{"compound": "KS₂Y", "space_group": "#166", "system": "substitutional P impurity at the S site", "method": "r2SCAN+rVV10", "room-temperature width of the acceptor's emission band [eV]": 0.43, "defect's Huang-Rhys factor": 20.9}